DFT results

| Crystal | Symmetry | Method | Photomask dense-line image contrast [%] | Mask-induced best-focus difference between two pitches [nm] |
|---|---|---|---|---|
| orthorhombic Hg<sub>3</sub>In<sub>6</sub>P<sub>7</sub>Se<sub>2</sub> | #44 | Meep, on r2SCAN+rVV10 | 93.7 | 8.4 |